Ca2AgSi in No. 225 by r2SCAN => free-carrier plasma energy without interband screening 4.07 eV, lowest plasmon energy 11.67 eV, onset of interband transitions 0.44 eV, −Re(ε)/Im(ε) at a wavelength of 633 nm 0.02, opaque-surface solar absorptance α_sol 48 %, visible light transmittance of a 10 nm film 30 %